Calculated properties

With DFT-r2SCAN, we obtain for ZrAu$_2$ in P6/mmm a visible light transmission (VLT) through a 10 nm film of 20 %, a spectral width of the hyperbolic regime of 0.00 eV and a mean imaginary dielectric constant ε₂ due to interband transitions at wavelengths of 800 to 2500 nm of 33.